Computed values

At the r²SCAN level, orthorhombic V2Pb3BaO8 in No. 38 shows a unit-cell volume (28 atoms) of 397.0 Å³. At the r²SCAN level, LaCu3Rh4O12 in Im-3 shows a volume of the conventional unit cell of 413.2 Å³ and a number of atoms in the cell of 40. According to r²SCAN, monoclinic InAg3Li in No. 11 has a volume of the unit cell of 175.9 Å³ and a number of formula units Z of 2. According to HSE06, Co2VSi2 in I4/mmm (remark: doubtful: the cells may be in different spin or electronic states, so their differences needn't come from the stated change) has a volume of the conventional unit cell of 119.1 Å³ and a number of atoms in the cell of 10. At the MACE-MPA-0 (machine-learned potential) level, tetragonal SnTi2PbO6 in No. 123 shows a cell volume V of 124.2 Å³ and a number of formula units Z of 1. According to r²SCAN, monoclinic Nb2BiO6 in No. 12 has a conventional cell volume of 256.0 Å³ and a number of atoms in the cell of 18. At the PBEsol level, monoclinic PdCo in No. 12 shows a conventional cell volume (8 atoms) of 101.9 Å³. According to MACE-MPA-0 (machine-learned potential), cubic AlAuLu in No. 216 has a volume of the conventional unit cell (Z = 4) of 277.8 Å³. According to r²SCAN, tetragonal Mo2Ta5C5 in No. 139 has a volume of the unit cell (Z = 2) of 287.5 Å³ and a volume per atom of 11.98 Å³. At the MACE-MPA-0 (machine-learned potential) level, orthorhombic Pt3MgO6 in No. 65 shows a unit cell volume of 231.4 Å³ and a number of formula units Z of 2. At the BEEF-vdW level, trigonal In4SnSe7 in No. 164 shows a unit cell volume of 339.8 Å³, a number of atoms in the cell of 12 and a volume per atom of 28.31 Å³. According to LDA, Ni2CuGa in P4/mmm has a conventional cell volume of 43.68 Å³ and a number of formula units Z of 1. According to r2SCAN+rVV10, rhombohedral Cd3MgCl8 in No. 166 has a unit cell volume (hexagonal axes) of 868.0 Å³ and a number of formula units Z of 3. At the r²SCAN level, Co2AgS4 in Fd-3m shows a unit-cell volume (56 atoms) of 912.5 Å³ and a volume per atom of 16.29 Å³. At the MS0 level, rhombohedral FeTlF6 in No. 148 shows a volume of the unit cell (hexagonal axes, Z = 3) of 341.9 Å³ and a volume per atom of 14.25 Å³. According to r2SCAN+rVV10, monoclinic HfLu2K2O6 in No. 12 has a unit cell volume (22 atoms) of 350.7 Å³. At the r²SCAN level, triclinic Tl3LiO2 in No. 2 shows a cell volume of 244.8 Å³ and a number of formula units Z of 2. At the r2SCAN+rVV10 level, orthorhombic BaTe5 in No. 65 shows a unit cell volume (Z = 2) of 400.3 Å³ and a volume per atom of 33.36 Å³. At the r2SCAN+U level, NiPaF6 in Fm-3m shows a cell volume of 591.0 Å³ and a number of formula units Z of 4. At the SevenNet-0 (machine-learned potential) level, In3GaS4Te2 in Cm shows a cell volume V of 604.6 Å³, a number of formula units Z of 2 and a volume per atom of 30.23 Å³. According to GFN1-xTB (tight binding), trigonal GeSi5 in No. 156 has a unit cell volume of 134.0 Å³ and a number of atoms in the cell of 6. At the r2SCAN0 level, Cd2ZrF8 in I-42m shows a unit-cell volume of 291.1 Å³ and a number of atoms in the cell of 22. According to rVV10, trigonal ordered Ti0.25Zr0.75S0.25Se1.75 in No. 156 has a cell volume (12 atoms) of 297.6 Å³. At the r²SCAN level, cubic Cu3As in No. 221 shows a conventional cell volume of 92.95 Å³ and a number of atoms in the cell of 4.